PbFe2S4 (I4/m) by HSE06 => volume of the unit cell 334.1 Å³, number of atoms in the cell 14, volume per atom 23.87 Å³
Hf2ZrN2 (C2/m) by r²SCAN+D3(BJ)-ATM => unit cell volume 139.8 Å³, number of atoms in the cell 10
PtTe2 (platinum ditelluride) (Pnma) by r²SCAN+D3(BJ) => cell volume 299.0 Å³, number of atoms in the cell 12, volume per atom 24.92 Å³
Cu2As2O7 (C2/m) by PBEsol => unit-cell volume (Z = 2) 273.9 Å³
NbPtSi (P63mc) by PET-OMat-S (machine-learned potential) => unit-cell volume 95.69 Å³, number of atoms in the cell 6, volume per atom 15.95 Å³
ZrMoSnSe6 (P3m1) by rev-vdW-DF2 => cell volume (Z = 1) 213.3 Å³
NaYbP2S6 (P-1) by BEEF-vdW => unit cell volume (Z = 2) 474.2 Å³, volume per atom 23.71 Å³
FeS (P4/nmm) by rev-vdW-DF2 => unit cell volume 63.46 Å³, number of atoms in the cell 4
Ba2CaB2Se4S2 (P-1) by r²SCAN => volume of the conventional unit cell 291.0 Å³, number of atoms in the cell 11
HfZr3O8 (Amm2) by PBE => cell volume V 273.9 Å³, number of formula units Z 2, volume per atom 11.41 Å³
Rb2NaIrF6 (Fm-3m) by PBEsol => cell volume V (40 atoms) 618.4 Å³, volume per atom 15.46 Å³
Ca5Au4Ge (P4/mmm) by PET-OMat-S (machine-learned potential) => unit cell volume (Z = 1) 241.5 Å³, volume per atom 24.15 Å³
TiAuB (P-3m1) by GAM => cell volume (6 atoms) 79.00 Å³
NbMo3Ir6Co6 (Imm2) by PBEsol => cell volume V 416.0 Å³, number of atoms in the cell 32, volume per atom 13.00 Å³
KLiTe (P4/nmm) by SevenNet-l3i5 (machine-learned potential) => unit-cell volume (6 atoms) 182.5 Å³, volume per atom 30.42 Å³
Mg2Zn3S4Se (Imm2) by HSE06 => unit cell volume 429.8 Å³, number of formula units Z 2, volume per atom 21.49 Å³